First-principles data

GGA-PBE run on Zn3Tl3AlGa2O12 (Cm) finished: ΔE_mix vs. R3m ZnTlGaO₄ and R3m ZnTlAlO₄ = -1.430 meV atom⁻¹